Simulation summary

Task: estimate the DFT (PBEsol) result for Ba2Cd2Sb2O [I4/mmm, tetragonal].
Answer: unit-cell volume (14 atoms) 393.8 Å³

Task: estimate the rSCAN result for 4H-Ge [P63/mmc, hexagonal].
Answer: unit-cell volume 182.7 Å³, number of atoms in the cell 8 and volume per atom 22.84 Å³